Computed values

Calculations on HfO(SeO3) in Pnma with DFT-HSE06 yield a theoretical electronic band gap of 5.45 eV.

Calculations on the (111) surface of Zr3Al2O in P4132 (ending in Al over Zr3O and, on the other side, ending in 3 Al over 3 Zr) with DFT-r2SCAN yield a mean surface energy γ of 1.86 J m⁻² and a tensile surface stress averaged over both faces and all in-plane directions of 1.2 N/m.

With DFT-HSE06, we obtain for a statistically disordered mixed crystal of Al0.756In0.244Sb in F-43m a theoretical electronic band gap Eg with SOC included of 1.48 eV, a theoretical minimum direct band gap of 1.80 eV and a theoretical bowing constant of the band gap of 0.29 eV.

Calculations on Zr8CN2 in C2/m with DFT-r2SCAN yield a free-carrier plasma frequency of 2.13 eV, an RMS Fermi velocity of 2.74 ×10⁵ m/s, a ρ·λ of 32.0 ×10⁻¹⁶ Ω m², an ωp,min of 2.05 eV, a maximum Drude plasma frequency of 2.26 eV and a ρ0λ along the best axis of 28.9 ×10⁻¹⁶ Ω m².

With r2SCAN+rVV10 with HSE06 band edges, we obtain for a Se-on-Sb antisite defect (SeSb) in Sb2TeSe2 in R3m (on the 3a site, fractional coordinates 0, 0, 0) a (0/+) thermodynamic transition level above the valence band edge of 0.10 eV, a (0/+) thermodynamic transition level below the conduction band edge of 0.54 eV, a (-/0) thermodynamic transition level above the valence band edge of 0.27 eV and a (-/0) thermodynamic transition level below the conduction band edge of 0.38 eV.

With r2SCAN+U+rVV10, we obtain for RbTl2VCl6 in R-3 an electron DOS effective mass of 4.0 mₑ, a NC (300 K) of 2e+20 cm⁻³, a separation between the lowest conduction band and the next one of the same spin of 1.55 eV, an energy separation to the opposite-spin conduction band minimum of 1.22 eV, an effective mass of holes of 5.1 mₑ and a hole density-of-states effective mass of 7.5 mₑ.

With DFT-r2SCAN, we obtain for V12MoGe3 in Pmmm an elastic constant C44 of 84.3 GPa, an elastic constant C55 of 76.0 GPa and an elastic constant C66 of 76.7 GPa.

Calculations on Ba5YO6 in C2/m with DFT-r2SCAN yield a ħω_p (intraband, unscreened) of 2.55 eV, a minimum Drude plasma frequency over polarization directions of 2.05 eV, a lowest-energy plasmon of 1.54 eV, a width of the transparent region above the plasmon frequency of 2.73 eV, an absorptance averaged over the solar spectrum in the opaque limit of 71 % and a visible transmittance T_vis at a film thickness of 10 nm of 97 %.

With DFT-r2SCAN, we obtain for Ti10CrSb5 in I422 a theoretical electronic band gap of 0.00 eV.

Calculations on SrMg2Sn2O7 in I4/mmm with DFT-r2SCAN yield a basal-plane hole effective mass of 0.99 mₑ.

Calculations on NaIO3 in R3m with DFT-r2SCAN yield a lowest ω_opt(Γ) (< 0 if imaginary) of 29.25 cm-1, an average ε∞ of 3.193 and a static refractive index n(0) averaged over directions of 1.787. Experiment gives NaIO3 (orthorhombic, Pnma) a refractive index of 1.63 (at 589 nm, middle principal value).

With DFT-r2SCAN, we obtain for TiC4 in R-3m a mean atomic volume of 7.2 Å³ per atom.